Calculated properties

r²SCAN run on hexagonal Ag2BiV3S6 (space group P-62m) finished: shear modulus G = 36.5 GPa, E = 92.5 GPa, lateral contraction ratio ν = 0.27, density = 5.84 g cm⁻³, bulk modulus of elasticity = 66.1 GPa, Ranganathan–Ostoja-Starzewski anisotropy index = 1.1